Calculated properties

Calculations on Mo4CrSi3 [I4/mcm] with SevenNet-0 (machine-learned potential) yield a volume of the unit cell of 447.4 Å³ and a number of atoms in the cell of 32.
Calculations on Ag2CdGeTe4 [No. 82] with GGA-PBEsol yield a volume of the unit cell (16 atoms) of 499.6 Å³.
Calculations on rock-salt BaS [Fm-3m] with PET-OMat-S (machine-learned potential) yield a volume of the unit cell (8 atoms) of 269.3 Å³ and a volume per atom of 33.66 Å³.
With TPSS, we obtain for Al2GaSbAs2 [No. 1] a volume of the unit cell of 302.9 Å³ and a number of formula units Z of 2.
With r2SCAN+rVV10, we obtain for Ta3Al3Bi4 [No. 123] a volume of the unit cell (Z = 1) of 231.9 Å³ and a volume per atom of 23.19 Å³.
Calculations on Fe2NiO3 [I4/mmm] with GGA-PBE yield a volume of the unit cell of 115.5 Å³ and a number of formula units Z of 2.
With GGA-PBE, we obtain for cubic SnTe a volume of the unit cell of 261.5 Å³ and a number of formula units Z of 4.
With r²SCAN, we obtain for MgAu5In2 [No. 139] a volume of the unit cell of 298.2 Å³ and a number of formula units Z of 2.
Calculations on ordered Na0.5K0.5F [No. 166] with r²SCAN yield a volume of the unit cell (hexagonal axes) of 181.7 Å³, a number of atoms in the cell of 12 and a volume per atom of 15.14 Å³.
Calculations on HfNb3Si2Ge2 [Pm] with r²SCAN yield a volume of the unit cell (8 atoms) of 131.2 Å³ and a volume per atom of 16.40 Å³.
Calculations on Ba3Ce2O5F2 [No. 139] with r2SCAN+U yield a volume of the unit cell (Z = 2) of 482.9 Å³.
With r²SCAN, we obtain for Y3Mg3Rh2Ir [No. 189] a volume of the unit cell of 185.0 Å³ and a number of formula units Z of 1.
With HSE, we obtain for W5Mo [No. 65] a volume of the unit cell (Z = 2) of 189.0 Å³.
Calculations on perovskite MgGeO3 with r²SCAN yield a volume of the unit cell (Z = 4) of 183.2 Å³.
With PET-OMat-S (machine-learned potential), we obtain for CaNiPdSi2 [No. 119] a volume of the unit cell of 165.6 Å³, a number of formula units Z of 2 and a volume per atom of 16.56 Å³.
With HSE, we obtain for Ga4Te3Se3 [P1] a volume of the unit cell of 291.4 Å³ and a number of formula units Z of 1.
Calculations on ScGa2AlO6 [No. 8] with GGA-PBE yield a volume of the unit cell of 224.9 Å³ and a number of formula units Z of 2.
Calculations on ordered YHf0.5Zr0.5Zn6 [No. 187] with r²SCAN yield a volume of the unit cell of 270.8 Å³ and a number of atoms in the cell of 16.
With r2SCAN+rVV10, we obtain for Si3As2S3 [No. 164] a volume of the unit cell of 166.5 Å³, a number of atoms in the cell of 8 and a volume per atom of 20.81 Å³.
Calculations on RuSe2 [No. 205] with r²SCAN yield a volume of the unit cell (12 atoms) of 212.9 Å³.
Calculations on LaAgGa6 [P4/mmm] with optB88-vdW yield a volume of the unit cell of 166.7 Å³ and a number of atoms in the cell of 8.
With MACE-MPA-0+D3(BJ) (machine-learned potential), we obtain for Sb4SeTe5 [No. 10] a volume of the unit cell of 306.3 Å³ and a number of formula units Z of 1.
With LDA, we obtain for Ti4GaO2S [P-6m2] a volume of the unit cell (Z = 1) of 94.59 Å³.
With AM05, we obtain for ordered Hg0.5Cd0.5Se0.5Te0.5 [No. 160] a volume of the unit cell (hexagonal axes, 12 atoms) of 381.7 Å³ and a volume per atom of 31.81 Å³.